Computed values

KZr4N5 (R-3m); GGA-PBEsol; cell volume V (hexagonal axes, 30 atoms) 391.5 Å³
B1 SrS; vdW-DF-cx; cell volume (8 atoms) 217.2 Å³; volume per atom 27.15 Å³
Na (No. 136); r²SCAN; unit cell volume (30 atoms) 1142 Å³
zinc blende ZnSe; Stillinger-Weber (force field); cell volume (8 atoms) 182.2 Å³
LiMgWPd₉ (No. 139); HISS; cell volume V 716.0 Å³; number of formula units Z 4
CsBiBeTe₃ (No. 11); r2SCAN+rVV10; unit cell volume 443.2 Å³; number of atoms in the cell 12
CdZn5O6 (Cm); r²SCAN; unit cell volume 301.8 Å³; number of formula units Z 2; volume per atom 12.58 Å³
BiCuSeO (No. 129); LDA; unit cell volume (Z = 2) 134.1 Å³; volume per atom 16.76 Å³
Rb2Dy4Cu4S9 (C2/m); r²SCAN; cell volume V (38 atoms) 821.9 Å³
SrRu₂O₆ (No. 162); r²SCAN; cell volume V (Z = 1) 123.8 Å³; volume per atom 13.76 Å³
MoBrCl₂ (No. 36); r2SCAN+rVV10; unit cell volume (Z = 8) 796.5 Å³; volume per atom 24.89 Å³
CaAs₂S₄ (No. 166); BEEF-vdW; unit cell volume (hexagonal axes, Z = 3) 479.5 Å³
Hf₂ZrTi₃N₆ (No. 12); HSE; unit cell volume (24 atoms) 252.6 Å³; volume per atom 10.52 Å³
Sb3Ga3P2As4 (Cm); rev-vdW-DF2; unit cell volume 583.3 Å³; number of formula units Z 2
HfSn₄S₄Se₆ (No. 156); r2SCAN+D3(BJ); volume of the conventional unit cell (15 atoms) 371.4 Å³
ZrTi₃Ni₄In₂Sb₂ (No. 5); HSE; unit cell volume (24 atoms) 419.2 Å³; volume per atom 17.47 Å³
CdZnSeTe (No. 160); SevenNet-0 (machine-learned potential); volume of the conventional unit cell (hexagonal axes, 12 atoms) 356.1 Å³; volume per atom 29.68 Å³
CaNb3Se6 (P63/mcm); r²SCAN; volume of the conventional unit cell (20 atoms) 474.4 Å³; volume per atom 23.72 Å³
WMoS₄ (No. 187); GFN1-xTB (tight binding) (remark: doubtful: it relaxed to a cell whose proportions differ from the given one's by over 8%); conventional cell volume 103.8 Å³; number of formula units Z 1
SrCa₃Hf₄O₁₂ (No. 161); r²SCAN; volume of the conventional unit cell (hexagonal axes) 1583 Å³; number of formula units Z 6; volume per atom 13.19 Å³
Cu₂B₂STe₃ (No. 5); r²SCAN; cell volume (16 atoms) 312.5 Å³
PrZrAs (No. 139); r2SCAN+rVV10; volume of the conventional unit cell 287.0 Å³; number of atoms in the cell 12; volume per atom 23.92 Å³
fluorite-type AuIn₂; vdW-DF-cx; cell volume V 282.8 Å³; number of formula units Z 4
In₄P₂AsSb (No. 111); GFN1-xTB (tight binding); cell volume V (8 atoms) 229.2 Å³
Ca₂RuO₄ (No. 64); r²SCAN; cell volume V (Z = 4) 347.8 Å³; volume per atom 12.42 Å³
Cu₂HgGeS₃Te (No. 8); HSE; volume of the unit cell 354.8 Å³; number of formula units Z 2; volume per atom 22.17 Å³
rock salt HfC; optB88-vdW; unit cell volume 100.4 Å³; number of formula units Z 4; volume per atom 12.55 Å³
Ag₂NiSn (No. 129); GGA-PBEsol; unit-cell volume 129.0 Å³; number of formula units Z 2
NaRaF₃ (No. 127); r2SCAN+rVV10; unit cell volume 156.0 Å³; number of formula units Z 2; volume per atom 15.60 Å³
LaAlSiO5 (C2/c); PBEsol+D3; cell volume V 361.6 Å³; number of atoms in the cell 32
TiPtZn (No. 129); HISS; cell volume (Z = 2) 93.76 Å³
Ag₁₅InAl₁₆Se₂₄S₈ (No. 1); r2SCANh; unit cell volume (64 atoms) 1526 Å³